DFT results

When tungstenite (tungsten disulfide) in P6₃/mmc is calculated with full matrix elements in PBEsol, on HSE06's bands, the electron mobility calculated with full electron–phonon matrix elements is 230 cm² V⁻¹ s⁻¹.
We ran full matrix elements in PBEsol, on HSE06's bands on InAlO₃ in P6₃/mmc and found that its electron mobility calculated with full electron–phonon matrix elements is 310 cm² V⁻¹ s⁻¹ and its hole mobility μh (full matrix elements) is 10 cm² V⁻¹ s⁻¹.